We ran r2SCAN+U on eveite (Mn$_{2}$(AsO$_{4}$)(OH)) (300 K) and found that its median mean free path Λ of thermal energy carriers is 21 nm, its κ-weighted median phonon speed is 2.5 km/s and its median relaxation time of heat-carrying phonons is 7.4 ps.

We ran DFT-r2SCAN on tetragonal Li$_{2}$YbTaF$_{8}$ in I$\bar{4}$ and found that its shortest Li–F bond length is 1.89 Å, its shortest Ta–F bond length is 2.11 Å and its shortest Yb–F bond length is 2.32 Å.

When AgScTe2 in P63mc (temperature: 900, bands: hse06, carriers: holes, doping: 19) is calculated with strained cells' levels (r2SCAN, without spin-orbit coupling), the DP constant for holes is 2.3 eV.

We ran r2SCAN+rVV10 on monoclinic Cs$_{3}$CeU$_{2}$S$_{6}$ in C2/m and found that its average Bader volume of Cs is 36.6 Å3, its average Bader volume of Ce is 21.0 Å3, its average Bader volume of U is 21.8 Å3 and its average Bader volume of S is 32.5 Å3.

We ran PBE0 on C on O's site next to Zr on In's site in bixbyite In2O3 in Ia-3 (remark: C_O–Zr_In(+7) may not be converged; C_O(+6) may not be converged) and found that its complex binding energy (isolated defects minus complex) for (C$_{O}$-Zr$_{In}$)$^{7+}$ from C$_{O}^{6+}$ + Zr$_{In}^{1+}$ is -2.28 eV.

We ran DFT-r2SCAN on PuMnGe in P63/mmc and found that its abs(m$_{spin}$) on Pu (SOC) is 4.74 μB, its abs(m$_{spin}$) on Mn (SOC) is 3.78 μB and its net spin magnetic moment including spin–orbit interaction is 1.24 μB per formula unit.

When simple cubic arsenic is calculated with r2SCAN+rVV10, the E$_{form}$ is 0.13 eV per atom. Experimentally, As (yellow) has a formation enthalpy of 14.6 kJ/mol (relative to gray arsenic).

We ran DFT-r2SCAN on SiAl2C in R-3m and found that its electronic density of states near the Fermi level (within about 0.2 eV) is 0.168 states/eV per atom and its mean Fermi speed is 11.39 10⁵ m/s.